* Ir1 Pd1 V1 (P6_3/mmc), keeping the VIrCo lattice: PBEsol average DOS within approximately ±0.2 eV of the Fermi level 0.928 states/eV per atom
* I3 Li2 O9 Rb1 (P2_1/c): r²SCAN hole effective mass along a 2.9 m_e, effective hole mass parallel to b 8.7 m_e, effective hole mass along the ab-plane normal 34 m_e
* Ir3 Ta1 (P6_3/mmc): r²SCAN Ta-5d N(EF) per eV per Ta atom 0.11, Ir-5d N(EF) per eV per Ir atom 0.35
* Cd1 O4 Sc2 (P-42m), keeping the CdGa2O4 lattice: SevenNet-l3i5 (machine-learned potential) lowest Γ-point phonon frequency excluding acoustic modes (imaginary reported as negative) 44.75 cm^-1
* Ir7 Mg4 P6 (Im-3m): r²SCAN Drude plasma frequency 2.64 eV, √⟨v_F²⟩ 3.98 ×10⁵ m/s, figure of merit ρ0λ 30.8 ×10⁻¹⁶ Ω m²
* Ba1 O10 Sm2 Ti3 (Cmcm): r²SCAN hole effective mass along a 0.67 m_e, m*h,∥c 3.6 m_e
* Sn1 V2 (I4/mmm), at 3 GPa: PBEsol lowest Γ-point phonon frequency excluding acoustic modes (imaginary reported as negative) 186.9 cm^-1
* Al2 Cs2 P2 S1 (C2/m), (001)-plane biaxial strain: +2%: HSE06 lowest Γ-point phonon frequency excluding acoustic modes (imaginary reported as negative) 49.44 cm^-1
* Ba3CaRh2O9 (P-3m1): r²SCAN Curie point temperature 256 K, molecular-field ordering temperature 564 K, Weiss temperature θW 564 K, bandwidth of spin-wave excitations 293 meV
* Al2 Ba1 Se6 Si1 (P1), (010)-plane biaxial strain: +1.2%: GW (G0W0@HSE06) computed min. direct gap 4.180 eV
* CaBi2RuO6 (C2): r²SCAN magnetic moment per atom 0.00 μB/atom
* Nb11 Ta2 Te26 (C2/c): r²SCAN+D4 magnetic moment per atom 0.00 μB/atom
* Bi7 Pd8 Rh1 Y8 (F-43m), (331) surface: r²SCAN surface energy γ 1.14 J m⁻²
* Ag1 Sc1 Ti1 (P4/nmm): LDA computed VBM–CBM gap 0.00 eV
* Bi1 Li1 O8 W2 (P2/c): r²SCAN absolute value of eQV_zz/h at the bismuth nucleus 131 MHz, position of the highest-frequency peak in the bismuth NQR spectrum 20.5 MHz, main component Vzz of the EFG tensor at W 24.8 ×10²¹ V/m², EFG asymmetry (W) 0.84
* Sr2Ru4Si3Ge (Amm2), at 5 GPa: PBEsol lowest Γ-point phonon frequency excluding acoustic modes (imaginary reported as negative) 121.1 cm^-1
* MgAl2Se4/MoSe2 van der Waals heterostructure: r²SCAN+rVV10 with HSE06 band edges (remark: this method failed a lab check: barrier for holes) Ev(MoSe2) - Ev(MgAl2Se4) -0.212 eV
* B2 V1 (R-3m): MACE-MPA-0 (machine-learned potential) ΔHf -0.60 eV/atom; vs expt.: B2 V1 (hexagonal, P6/mmm): formation enthalpy -203.9 kJ/mol
* As4 Ba3 Ca3 P2 (P-62m): r²SCAN+rVV10 main component Vzz of the EFG tensor at Ba -5.26 ×10²¹ V/m², EFG asymmetry (Ba) 0.08, absolute value of eQV_zz/h at the barium nucleus 30.0 MHz, position of the highest-frequency peak in the barium NQR spectrum 15.0 MHz, main component Vzz of the EFG tensor at Ca -1.27 ×10²¹ V/m², EFG asymmetry (Ca) 0.52
* Cu1 N4 Sc2 Ta1 (C2/m): r²SCAN ΔHf -1.28 eV/atom
* Ac2 O7 Pu2 (Fd-3m): r²SCAN ΔHf -3.61 eV/atom
* PNF2 (Cmc21), F vacancy: r²SCAN+rVV10 with HSE06 band edges (remark: further charges may be stable) (+1/0) donor level above the valence band 2.03 eV, donor ionization energy (+1/0) 5.63 eV, acceptor ionization energy (0/-1) 4.03 eV, (0/-1) acceptor level below the conduction band 3.63 eV
* Ba2PrRuO6 (C2/m): r²SCAN me* (⊥ bc) 0.60 m_e, electron m* (∥ c) 1.2 m_e, electron mass parallel to the b-axis 1.2 m_e
* HgTe (F-43m), Hg and Te on each other's sites, charge: 0: r²SCAN+rVV10 formation energy of a close antisite pair 2.82 eV